First-principles data

Calculations on SrCaPt4Sb4 in P4mm (1 + 1 superlattice) with MS-PBEl yield a DOS within ~0.4 eV of E_F of 0.466 states/eV per atom.
With GGA-PBEsol, we obtain for the neutral carbon vacancy (site 4 of 5) in C₅SiTa₄Zr₂ in Pm, monoclinic (24 atoms per supercell) a DOS within ~0.4 eV of E_F of 0.349 states/eV per atom.
Calculations on a zirconium dopant on a tantalum site in Hf₂MoSi₂Ta in Pmc2₁, orthorhombic (1/4 substitution) with r²SCAN yield a DOS within ~0.4 eV of E_F of 0.330 states/eV per atom.
With GGA-PBEsol, we obtain for Pb substituting for Si (site 1 of 3) in Ba2MgZn3Si4 in P-4m2 (25% Pb) a DOS within ~0.4 eV of E_F of 0.210 states/eV per atom.
With DFT-LDA, we obtain for a tantalum dopant on a tungsten site in D019 Ir₃W in P6₃/mmc, hexagonal (Ta doping level: 25%) a DOS within ~0.4 eV of E_F of 0.523 states/eV per atom.
Calculations on Pd substituting for Pt in Mg4IrPtAl2 in P-6m2 (1 in 4) with HSE yield a DOS within ~0.4 eV of E_F of 0.398 states/eV per atom.
Calculations on BaO₆Ru₂Sr in P6₃/mmc, hexagonal with GGA-PBEsol yield a DOS within ~0.4 eV of E_F of 0.599 states/eV per atom.
Calculations on Ga substituting for Sc (site 2 of 2) in Sc6As5Te in C2/m (1 in 18) with r²SCAN yield a DOS within ~0.4 eV of E_F of 0.230 states/eV per atom.
With HSE, we obtain for Co₆Fe₅In in Immm, orthorhombic (+1.6% biaxial strain parallel to (001)) a DOS within ~0.4 eV of E_F of 0.171 states/eV per atom, a degree of spin polarisation around E_F of 34.41 % and a largest local magnetic moment (spin contribution) of 3.270 μB.
With r²SCAN, we obtain for Y4Ru3Rh in P4/mmm a DOS within ~0.4 eV of E_F of 0.626 states/eV per atom.
Calculations on CCoMgRu₂ in P4/mmm, tetragonal with r²SCAN yield a DOS within ~0.4 eV of E_F of 0.886 states/eV per atom.
Calculations on MoNbS4 in Amm2 with mBEEF yield a DOS within ~0.4 eV of E_F of 0.369 states/eV per atom.
Calculations on CoIn2 in I4/mcm with HISS (remark: doubtful) yield a DOS within ~0.4 eV of E_F of 0.417 states/eV per atom.
With HSE, we obtain for a neutral nickel interstitial in Nb₂NiS₆ in C2/m, monoclinic (27 atoms per supercell) a DOS within ~0.4 eV of E_F of 0.111 states/eV per atom, a degree of spin polarisation around E_F of -8.82 %, a total spin magnetic moment of the cell of 1.006 μB and a largest local magnetic moment (spin contribution) of 0.966 μB.
Calculations on Al₄Mn₂NiPd in Pmmm, orthorhombic with r²SCAN yield a DOS within ~0.4 eV of E_F of 0.437 states/eV per atom, a degree of spin polarisation around E_F of 1.82 % and a largest local magnetic moment (spin contribution) of 2.777 μB.
With HSE, we obtain for Co₃Ru₃Ta₂ in P-4m2, tetragonal a DOS within ~0.4 eV of E_F of 0.605 states/eV per atom.